2H-MoSe$_{2}$ [P6$_{3}$/mmc], electrons | HSE06 with spin–orbit coupling | Seebeck coefficient S at T = 300 K and doping concentration 1e+18 cm⁻³ -577 uV/K | Seebeck coefficient S at T = 300 K and doping concentration 1e+19 cm⁻³ -380 uV/K | Seebeck coefficient S at T = 300 K and doping concentration 1e+20 cm⁻³ -196 uV/K | Seebeck coefficient S at T = 300 K and doping concentration 1e+21 cm⁻³ -78 uV/K
C40 MoSi$_{2}$, holes | r2SCAN with spin–orbit coupling (remark: The undoped crystal's own electrons and holes change the coefficient by 10 μV/K or more up to 10¹⁹ per cm³ at 300 K, up to 10²⁰ at 600 K and up to 10²⁰ at 900 K, and the second set's often at heavier doping and lower temperature too. Those values hang on the gap, and on giving electrons and holes the same relaxation time. HSE06 gives these bands a gap of 0.54 eV) | Seebeck coefficient S at T = 300 K and doping concentration 1e+18 cm⁻³ 128 uV/K | Seebeck coefficient S at T = 300 K and doping concentration 1e+19 cm⁻³ 286 uV/K | Seebeck coefficient S at T = 300 K and doping concentration 1e+20 cm⁻³ 127 uV/K | Seebeck coefficient S at T = 300 K and doping concentration 1e+21 cm⁻³ 38 uV/K
Ca$_{3}$AsP [P2$_{1}$/c], electrons | HSE06 with spin–orbit coupling | Seebeck coefficient S at T = 300 K and doping concentration 1e+21 cm⁻³ -57 uV/K
paraelectric SbSI [Pnma], electrons | r2SCAN with spin–orbit coupling | Seebeck coefficient S at T = 300 K and doping concentration 1e+18 cm⁻³ -534 uV/K | Seebeck coefficient S at T = 300 K and doping concentration 1e+19 cm⁻³ -336 uV/K | Seebeck coefficient S at T = 300 K and doping concentration 1e+20 cm⁻³ -148 uV/K | Seebeck coefficient S at T = 300 K and doping concentration 1e+21 cm⁻³ -25 uV/K
Li$_{2}$Sn(OH)$_{6}$·2H$_{2}$O [P2$_{1}$/c], electrons | HSE06 with spin–orbit coupling | Seebeck coefficient S at T = 300 K and doping concentration 1e+18 cm⁻³ -409 uV/K | Seebeck coefficient S at T = 300 K and doping concentration 1e+19 cm⁻³ -217 uV/K | Seebeck coefficient S at T = 300 K and doping concentration 1e+20 cm⁻³ -70 uV/K
La3ONSe2 [C2/m], electrons | HSE06 with spin–orbit coupling | Seebeck coefficient S at T = 300 K and doping concentration 1e+18 cm⁻³ -494 uV/K | Seebeck coefficient S at T = 300 K and doping concentration 1e+19 cm⁻³ -299 uV/K | Seebeck coefficient S at T = 300 K and doping concentration 1e+20 cm⁻³ -129 uV/K | Seebeck coefficient S at T = 300 K and doping concentration 1e+21 cm⁻³ -56 uV/K
BaAu$_{2}$Te$_{2}$ [I4$_{1}$/amd], holes | HSE06 with spin–orbit coupling | Seebeck coefficient S at T = 300 K and doping concentration 1e+18 cm⁻³ 488 uV/K | Seebeck coefficient S at T = 300 K and doping concentration 1e+19 cm⁻³ 293 uV/K | Seebeck coefficient S at T = 300 K and doping concentration 1e+20 cm⁻³ 126 uV/K | Seebeck coefficient S at T = 300 K and doping concentration 1e+21 cm⁻³ 33 uV/K
BaTiSe3 [P63/mmc], holes | r2SCAN with spin–orbit coupling (remark: The undoped crystal's own electrons and holes change the coefficient by 10 μV/K or more up to 10²¹ per cm³ at 300 K, up to 10²¹ at 600 K and up to 10²¹ at 900 K, and the second set's often at heavier doping and lower temperature too. Those values, of which some even have their sign reversed, hang on the overlap, and on giving electrons and holes the same relaxation time. r2SCAN can close a real gap. HSE06 gives these bands no gap) | Seebeck coefficient S at T = 300 K and doping concentration 1e+18 cm⁻³ -28 uV/K | Seebeck coefficient S at T = 300 K and doping concentration 1e+19 cm⁻³ -28 uV/K | Seebeck coefficient S at T = 300 K and doping concentration 1e+20 cm⁻³ -25 uV/K | Seebeck coefficient S at T = 300 K and doping concentration 1e+21 cm⁻³ 48 uV/K
BaMgSnSb2 [Cmc21], electrons | r2SCAN with spin–orbit coupling (remark: The undoped crystal's own electrons and holes change the coefficient by 10 μV/K or more up to 10²⁰ per cm³ at 300 K, up to 10²⁰ at 600 K and up to 10²⁰ at 900 K, and the second set's often at heavier doping and lower temperature too. Those values hang on the overlap, and on giving electrons and holes the same relaxation time. r2SCAN can close a real gap. HSE06 gives these bands no gap) | Seebeck coefficient S at T = 300 K and doping concentration 1e+18 cm⁻³ -4 uV/K | Seebeck coefficient S at T = 300 K and doping concentration 1e+19 cm⁻³ -5 uV/K | Seebeck coefficient S at T = 300 K and doping concentration 1e+20 cm⁻³ -7 uV/K | Seebeck coefficient S at T = 300 K and doping concentration 1e+21 cm⁻³ -15 uV/K
GaH$_{2}$P$_{3}$O$_{10}$·2H$_{2}$O [P2/c], electrons | HSE06 with spin–orbit coupling | Seebeck coefficient S at T = 300 K and doping concentration 1e+18 cm⁻³ -407 uV/K | Seebeck coefficient S at T = 300 K and doping concentration 1e+19 cm⁻³ -216 uV/K | Seebeck coefficient S at T = 300 K and doping concentration 1e+20 cm⁻³ -69 uV/K
Ba$_{2}$LaBiO$_{6}$ [C2/m], electrons | r2SCAN with spin–orbit coupling | Seebeck coefficient S at T = 300 K and doping concentration 1e+18 cm⁻³ -404 uV/K | Seebeck coefficient S at T = 300 K and doping concentration 1e+19 cm⁻³ -214 uV/K | Seebeck coefficient S at T = 300 K and doping concentration 1e+20 cm⁻³ -88 uV/K | Seebeck coefficient S at T = 300 K and doping concentration 1e+21 cm⁻³ -36 uV/K
Ca3SiO5 [P63mc], electrons | r2SCAN with spin–orbit coupling | Seebeck coefficient S at T = 300 K and doping concentration 1e+18 cm⁻³ -403 uV/K | Seebeck coefficient S at T = 300 K and doping concentration 1e+19 cm⁻³ -212 uV/K | Seebeck coefficient S at T = 300 K and doping concentration 1e+20 cm⁻³ -69 uV/K
Sr3MoO6 [P21/c], electrons | r2SCAN with spin–orbit coupling | Seebeck coefficient S at T = 300 K and doping concentration 1e+18 cm⁻³ -561 uV/K | Seebeck coefficient S at T = 300 K and doping concentration 1e+19 cm⁻³ -366 uV/K | Seebeck coefficient S at T = 300 K and doping concentration 1e+20 cm⁻³ -197 uV/K | Seebeck coefficient S at T = 300 K and doping concentration 1e+21 cm⁻³ -82 uV/K
Sb2SeS2 [Pnma], electrons | r2SCAN with spin–orbit coupling (remark: The undoped crystal's own electrons and holes change the coefficient by 10 μV/K or more up to 10¹⁸ per cm³ at 600 K and up to 10¹⁹ at 900 K, and the second set's often at heavier doping and lower temperature too. Those values hang on the gap, and on giving electrons and holes the same relaxation time. r2SCAN usually makes a gap too narrow. HSE06 gives these bands a gap of 0.73 eV) | Seebeck coefficient S at T = 300 K and doping concentration 1e+18 cm⁻³ -526 uV/K | Seebeck coefficient S at T = 300 K and doping concentration 1e+19 cm⁻³ -334 uV/K | Seebeck coefficient S at T = 300 K and doping concentration 1e+20 cm⁻³ -179 uV/K | Seebeck coefficient S at T = 300 K and doping concentration 1e+21 cm⁻³ -41 uV/K
tausonite (SrTiO$_{3}$), holes | r2SCAN with spin–orbit coupling | Seebeck coefficient S at T = 300 K and doping concentration 1e+18 cm⁻³ 716 uV/K | Seebeck coefficient S at T = 300 K and doping concentration 1e+19 cm⁻³ 518 uV/K | Seebeck coefficient S at T = 300 K and doping concentration 1e+20 cm⁻³ 322 uV/K | Seebeck coefficient S at T = 300 K and doping concentration 1e+21 cm⁻³ 146 uV/K
MgPd$_{2}$PtO$_{6}$ [Cmmm], holes | HSE06 with spin–orbit coupling | Seebeck coefficient S at T = 300 K and doping concentration 1e+18 cm⁻³ 509 uV/K | Seebeck coefficient S at T = 300 K and doping concentration 1e+19 cm⁻³ 319 uV/K | Seebeck coefficient S at T = 300 K and doping concentration 1e+20 cm⁻³ 167 uV/K | Seebeck coefficient S at T = 300 K and doping concentration 1e+21 cm⁻³ 63 uV/K
CuNbO3 [C2/m], electrons | r2SCAN with spin–orbit coupling (remark: The undoped crystal's own electrons and holes change the coefficient by 10 μV/K or more up to 10¹⁸ per cm³ at 900 K, and the second set's often at heavier doping and lower temperature too. Those values hang on the gap, and on giving electrons and holes the same relaxation time. r2SCAN usually makes a gap too narrow. HSE06 gives these bands a gap of 2.19 eV) | Seebeck coefficient S at T = 300 K and doping concentration 1e+18 cm⁻³ -734 uV/K | Seebeck coefficient S at T = 300 K and doping concentration 1e+19 cm⁻³ -535 uV/K | Seebeck coefficient S at T = 300 K and doping concentration 1e+20 cm⁻³ -337 uV/K | Seebeck coefficient S at T = 300 K and doping concentration 1e+21 cm⁻³ -136 uV/K
RhSnSbO6 [P42nm], electrons | HSE06 with spin–orbit coupling | Seebeck coefficient S at T = 300 K and doping concentration 1e+18 cm⁻³ -353 uV/K | Seebeck coefficient S at T = 300 K and doping concentration 1e+19 cm⁻³ -169 uV/K | Seebeck coefficient S at T = 300 K and doping concentration 1e+20 cm⁻³ -64 uV/K | Seebeck coefficient S at T = 300 K and doping concentration 1e+21 cm⁻³ -39 uV/K
BaGa$_{2}$O$_{4}$ [P6$_{3}$22], electrons | HSE06 with spin–orbit coupling | Seebeck coefficient S at T = 300 K and doping concentration 1e+18 cm⁻³ -372 uV/K | Seebeck coefficient S at T = 300 K and doping concentration 1e+19 cm⁻³ -184 uV/K | Seebeck coefficient S at T = 300 K and doping concentration 1e+20 cm⁻³ -53 uV/K
double perovskite Ba2MgWO6 [Fm-3m], electrons | HSE06 with spin–orbit coupling | Seebeck coefficient S at T = 300 K and doping concentration 1e+18 cm⁻³ -635 uV/K | Seebeck coefficient S at T = 300 K and doping concentration 1e+19 cm⁻³ -437 uV/K | Seebeck coefficient S at T = 300 K and doping concentration 1e+20 cm⁻³ -244 uV/K | Seebeck coefficient S at T = 300 K and doping concentration 1e+21 cm⁻³ -90 uV/K
Sn$_{2}$SeS [Pmn2$_{1}$], electrons | r2SCAN with spin–orbit coupling (remark: The undoped crystal's own electrons and holes change the coefficient by 10 μV/K or more up to 10¹⁸ per cm³ at 900 K, and the second set's often at heavier doping and lower temperature too. Those values hang on the gap, and on giving electrons and holes the same relaxation time. r2SCAN usually makes a gap too narrow. HSE06 gives these bands a gap of 1.01 eV) | Seebeck coefficient S at T = 300 K and doping concentration 1e+18 cm⁻³ -383 uV/K | Seebeck coefficient S at T = 300 K and doping concentration 1e+19 cm⁻³ -194 uV/K | Seebeck coefficient S at T = 300 K and doping concentration 1e+20 cm⁻³ -74 uV/K | Seebeck coefficient S at T = 300 K and doping concentration 1e+21 cm⁻³ -39 uV/K
Ag$_{3}$NbS$_{4}$ [P-43m], electrons | r2SCAN with spin–orbit coupling | Seebeck coefficient S at T = 300 K and doping concentration 1e+18 cm⁻³ -636 uV/K | Seebeck coefficient S at T = 300 K and doping concentration 1e+19 cm⁻³ -438 uV/K | Seebeck coefficient S at T = 300 K and doping concentration 1e+20 cm⁻³ -245 uV/K | Seebeck coefficient S at T = 300 K and doping concentration 1e+21 cm⁻³ -86 uV/K
KAsF6 [R-3], electrons | r2SCAN with spin–orbit coupling | Seebeck coefficient S at T = 300 K and doping concentration 1e+18 cm⁻³ -480 uV/K | Seebeck coefficient S at T = 300 K and doping concentration 1e+19 cm⁻³ -284 uV/K | Seebeck coefficient S at T = 300 K and doping concentration 1e+20 cm⁻³ -114 uV/K | Seebeck coefficient S at T = 300 K and doping concentration 1e+21 cm⁻³ -28 uV/K
Sb4Se3 [R-3m], holes | r2SCAN with spin–orbit coupling (remark: The undoped crystal's own electrons and holes change the coefficient by 10 μV/K or more up to 10²⁰ per cm³ at 300 K, up to 10²⁰ at 600 K and up to 10²⁰ at 900 K, and the second set's often at heavier doping and lower temperature too. Those values, of which some even have their sign reversed, hang on the overlap, and on giving electrons and holes the same relaxation time. r2SCAN can close a real gap. HSE06 gives these bands no gap) | Seebeck coefficient S at T = 300 K and doping concentration 1e+18 cm⁻³ 37 uV/K | Seebeck coefficient S at T = 300 K and doping concentration 1e+19 cm⁻³ 35 uV/K | Seebeck coefficient S at T = 300 K and doping concentration 1e+20 cm⁻³ 20 uV/K
α-V$_{2}$O$_{5}$ [Pmmn], holes | HSE06 with spin–orbit coupling | Seebeck coefficient S at T = 300 K and doping concentration 1e+18 cm⁻³ 695 uV/K | Seebeck coefficient S at T = 300 K and doping concentration 1e+19 cm⁻³ 497 uV/K | Seebeck coefficient S at T = 300 K and doping concentration 1e+20 cm⁻³ 300 uV/K | Seebeck coefficient S at T = 300 K and doping concentration 1e+21 cm⁻³ 124 uV/K
AgZnPS$_{4}$ [Pna2$_{1}$], electrons | r2SCAN with spin–orbit coupling | Seebeck coefficient S at T = 300 K and doping concentration 1e+18 cm⁻³ -577 uV/K | Seebeck coefficient S at T = 300 K and doping concentration 1e+19 cm⁻³ -380 uV/K | Seebeck coefficient S at T = 300 K and doping concentration 1e+20 cm⁻³ -196 uV/K | Seebeck coefficient S at T = 300 K and doping concentration 1e+21 cm⁻³ -67 uV/K
Be$_{2}$TeSe [I-42d], holes | r2SCAN with spin–orbit coupling | Seebeck coefficient S at T = 300 K and doping concentration 1e+18 cm⁻³ 456 uV/K | Seebeck coefficient S at T = 300 K and doping concentration 1e+19 cm⁻³ 269 uV/K | Seebeck coefficient S at T = 300 K and doping concentration 1e+20 cm⁻³ 119 uV/K | Seebeck coefficient S at T = 300 K and doping concentration 1e+21 cm⁻³ 38 uV/K
Cu$_{2}$ZnSnSe$_{4}$ [I-42m], holes | r2SCAN with spin–orbit coupling (remark: The undoped crystal's own electrons and holes change the coefficient by 10 μV/K or more up to 10¹⁹ per cm³ at 300 K, up to 10²⁰ at 600 K and up to 10²⁰ at 900 K, and the second set's often at heavier doping and lower temperature too. Those values, of which some even have their sign reversed, hang on the gap, and on giving electrons and holes the same relaxation time. r2SCAN usually makes a gap too narrow. HSE06 gives these bands a gap of 0.57 eV) | Seebeck coefficient S at T = 300 K and doping concentration 1e+18 cm⁻³ -41 uV/K | Seebeck coefficient S at T = 300 K and doping concentration 1e+19 cm⁻³ 154 uV/K | Seebeck coefficient S at T = 300 K and doping concentration 1e+20 cm⁻³ 159 uV/K | Seebeck coefficient S at T = 300 K and doping concentration 1e+21 cm⁻³ 62 uV/K
K$_{2}$AgAs [Cmcm], holes | r2SCAN with spin–orbit coupling | Seebeck coefficient S at T = 300 K and doping concentration 1e+18 cm⁻³ 665 uV/K | Seebeck coefficient S at T = 300 K and doping concentration 1e+19 cm⁻³ 468 uV/K | Seebeck coefficient S at T = 300 K and doping concentration 1e+20 cm⁻³ 282 uV/K | Seebeck coefficient S at T = 300 K and doping concentration 1e+21 cm⁻³ 130 uV/K
NH$_{4}$BAsO$_{4}$F [Cc], electrons | HSE06 with spin–orbit coupling | Seebeck coefficient S at T = 300 K and doping concentration 1e+18 cm⁻³ -433 uV/K | Seebeck coefficient S at T = 300 K and doping concentration 1e+19 cm⁻³ -240 uV/K | Seebeck coefficient S at T = 300 K and doping concentration 1e+20 cm⁻³ -87 uV/K | Seebeck coefficient S at T = 300 K and doping concentration 1e+21 cm⁻³ -20 uV/K
C₁₈H₁₅AgN₄O₄ [#2], p-type transport | HSE06 with spin–orbit coupling (remark: The holes are so heavy that they may hop rather than move in bands, which the calculation assumes) | Seebeck coefficient S at T = 300 K and doping concentration 1e+18 cm⁻³ 682 uV/K | Seebeck coefficient S at T = 300 K and doping concentration 1e+19 cm⁻³ 484 uV/K | Seebeck coefficient S at T = 300 K and doping concentration 1e+20 cm⁻³ 288 uV/K | Seebeck coefficient S at T = 300 K and doping concentration 1e+21 cm⁻³ 98 uV/K
SnF$_{3}$ [Fm-3m], holes | HSE06 with spin–orbit coupling | Seebeck coefficient S at T = 300 K and doping concentration 1e+18 cm⁻³ 700 uV/K | Seebeck coefficient S at T = 300 K and doping concentration 1e+19 cm⁻³ 502 uV/K | Seebeck coefficient S at T = 300 K and doping concentration 1e+20 cm⁻³ 303 uV/K | Seebeck coefficient S at T = 300 K and doping concentration 1e+21 cm⁻³ 104 uV/K